At the r²SCAN level, Y₅ZnS₄ in I4/m shows a states at the Fermi level of 0.31 per eV per atom.
According to r²SCAN, CaAgSb in Pnma has a rms displacement along one axis at 298 K (Ca) of 0.108 Å, a rms displacement along one axis at 298 K (Ag) of 0.146 Å and a rms displacement along one axis at 298 K (Sb) of 0.101 Å.